Computed values

Cu1 F7 P1 (space group Imma, no. 74); r²SCAN; modulus of rigidity 12.4 GPa; E-modulus 30.9 GPa; Poisson's ratio ν 0.25; ρ_calc 3.24 g/cm3; modulus of hydrostatic compression 11.2 GPa; A_U 5.6
Al1 Cu1 S3 Sr1 (space group P2₁/m, no. 11); r²SCAN; modulus of rigidity 37.4 GPa; E-modulus 94.5 GPa; Poisson's ratio ν 0.26; ρ_calc 3.91 g/cm3; modulus of hydrostatic compression 64.5 GPa; A_U 0.58
FeNi3 (space group Imm2); r²SCAN; modulus of rigidity 78.0 GPa; E-modulus 208 GPa; Poisson's ratio ν 0.33; ρ_calc 8.87 g/cm3; modulus of hydrostatic compression 206 GPa; A_U 0.33
Al2 O1 Sc6 (space group Fm3̄m, no. 225); r²SCAN; modulus of rigidity 44 GPa; E-modulus 112 GPa
O5 Si2 Tl2 (space group Fm3̄m, no. 225); r²SCAN; modulus of rigidity 12 GPa; E-modulus 31 GPa
Zr6AlSn2 (space group P-62m); r²SCAN; modulus of rigidity 58.9 GPa; E-modulus 150 GPa; Poisson's ratio ν 0.27; ρ_calc 6.65 g/cm3; modulus of hydrostatic compression 109 GPa; A_U 0.35
Bi1 Fe1 O4 (space group I4₁md, no. 109); r2SCAN+U; modulus of rigidity 75.5 GPa; E-modulus 197 GPa; Poisson's ratio ν 0.31; ρ_calc 7.49 g/cm3; modulus of hydrostatic compression 166 GPa; A_U 1.8
Au2 La3 Zn1 (space group P4/mmm, no. 123); r²SCAN; modulus of rigidity 22.6 GPa; E-modulus 60.6 GPa; Poisson's ratio ν 0.34; ρ_calc 9.09 g/cm3; modulus of hydrostatic compression 62.1 GPa; A_U 0.06
Bi1 N1 Ni1 Sr2 (space group P4/mmm, no. 123); r²SCAN; modulus of rigidity 38.0 GPa; E-modulus 95.0 GPa; Poisson's ratio ν 0.25; ρ_calc 6.46 g/cm3; modulus of hydrostatic compression 59.1 GPa; A_U 0.96
Ca1 Mn1 O2 (space group R3̄m, no. 166); r²SCAN; modulus of rigidity 61 GPa; E-modulus 159 GPa
Hg1 Pd4 Te3 (space group Imm2, no. 44); r²SCAN; modulus of rigidity 23 GPa; E-modulus 65 GPa
Li2Ca2Ta3O10 (space group I4/mmm); r²SCAN; modulus of rigidity 75 GPa; E-modulus 190 GPa